Computed values

r2SCAN+U predicts that MnZnMg₁₄O₁₆ in P4/mmm, #123 has an electric field gradient Vzz at Zn of 0.011 ×10²¹ V/m², an EFG asymmetry parameter η at the Zn site of 0.07, a size of the Zn NMR quadrupolar coupling CQ of 0.033 MHz, a position of the highest-frequency peak in the zinc NQR spectrum of 0.010 MHz, an electric field gradient Vzz at Mn of -1.89 ×10²¹ V/m² and an EFG asymmetry parameter η at the Mn site of 0.00.

r2SCAN predicts that TiAg₂BaF₈ in P2/m, #10 has a frequency of the strongest IR mode of 554 cm-1, an integrated IR intensity (strongest peak) of 1034 km/mol, a ΣI_IR of 4074 km/mol and a highest polar LO phonon frequency of 644 cm-1.

HSE06 gives AuBa₂As₂ in C2/m, #12 a computed Eg (with SOC) of 0.00 eV.

HSE06 + spin-orbit coupling gives ordered GaSb₀.₅P₀.₅ in I4̄2d, #122 a σ/τ (undoped, 900 K) of 0.00085 ×10¹⁸ per Ω m s.